Calculated properties

Calculations on K2MoO3Se [C2/m] with r2SCAN+rVV10 yield a total spin moment of 0.00 μB per formula unit.
With r2SCAN+rVV10, we obtain for argyrodite Na6PS5I a total magnetic moment of 0.00 μB/formula unit.
Calculations on Sr2Mn4SnSi3 [Amm2] with DFT (r2SCAN) (remark: another spin order may be lower) yield a net magnetic moment per formula unit of 9.05 μB.
Calculations on Mg2In2Se5 [R3m] with r2SCAN+U+rVV10 yield a total magnetic moment per formula unit of 0.00 μB.
Calculations on cubic perovskite CsMnF3 with PBEsol0 (remark: not the ground state) yield a net moment of 5.0 μB per formula unit.
With DFT (r2SCAN), we obtain for DyGaO3 [Fddd] (remark: 4f moments left out) a total magnetic moment of 0.00 μB/formula unit.
Calculations on NiS2F2 [P-1] with r2SCAN+rVV10 yield a net moment per formula unit of 0.00 μB.
Calculations on Rb2Li2SnO4 [P-1] with DFT (r2SCAN) yield a magnetic moment per formula unit of 0.00 μB.
Calculations on CoPd [P-3m1] with DFT-PBE yield a net moment of 2.11 μB/formula unit.
Calculations on Ba2Sr5B4S13 [C2/c] with r2SCAN+rVV10 yield a net moment of 0.00 μB/formula unit.
Calculations on Ti2NbPd [P4/mmm] with DFT (r2SCAN) yield a net magnetic moment of 0.00 μB per formula unit.
Calculations on Ba2VSi2O7Br [P4bm] with hybrid DFT (HSE06) yield a magnetic moment per formula unit of 0.00 μB.
Calculations on MnCdS2 [P-4m2] with rev-vdW-DF2 (remark: not the ground state) yield a total spin moment per formula unit of 5.0 μB.
Calculations on YMnAu2Sn [P42/mnm] with DFT-PBE (remark: another spin order may be lower) yield a net moment of 4.04 μB per formula unit.
Calculations on HgBe3O4 [I-42m] with r2SCAN+rVV10 yield a magnetic moment of 0.00 μB/formula unit.
With DFT (r2SCAN), we obtain for Ba2Pd [I41/amd] a net moment per formula unit of 0.00 μB.
With PBEsol+SOC, we obtain for 1T-VS2 a total spin moment of 0.55 μB per formula unit.
With AM05+U, we obtain for CoNi2TeO6 [R3] (remark: other calculations of this phase find no net moment) a net moment of 3.0 μB/formula unit.
Calculations on K2CaTiO4 [I-4] with DFT (r2SCAN) yield a magnetic moment of 0.00 μB/formula unit.
Calculations on Sn2FeNbO6 [Pmm2] with DFT (LDA) (remark: another spin order may be lower) yield a magnetic moment of 5.0 μB per formula unit.
With r2SCAN+rVV10, we obtain for Ca2PbS3 [P-3m1] a net magnetic moment of 0.00 μB/formula unit.
Calculations on CsNa3V2F12 [P-4m2] with DFT (r2SCAN) (remark: another spin order may be lower) yield a total spin moment of 2.00 μB/formula unit.
Calculations on Ti3ReO [Cmcm] with DFT (r2SCAN) yield a net moment of 0.00 μB per formula unit.
With DFT (r2SCAN), we obtain for hexacelsian (BaAl2Si2O8) [P-3] a total spin moment of 0.00 μB/formula unit.